DFT results

| Formula | Space group | System | Theory | Strain energy [meV atom⁻¹] | Direction-averaged in-plane stress σ$_{ip}$ (positive for tension) [GPa] |
|---|---|---|---|---|---|
| ordered Sc$_{0.5}$Ga$_{0.5}$N | R-3m, rhombohedral | ε$_{biax}$ = +1% in the (0001) plane, all other strains zero | PBE | 3.377 | 4.965 |